First-principles data

tetragonal ScAl2Ge (P4/mmm) by DFT (r2SCAN) => CIELAB lightness L* 85, a* value -1, b* 2, CIE 1976 a,b chroma 2
tetragonal Mg4Pd5Ga (P4/mmm) by DFT (r2SCAN) => CIELAB lightness L* 83, a* value 1, b* 15, CIE 1976 a,b chroma 15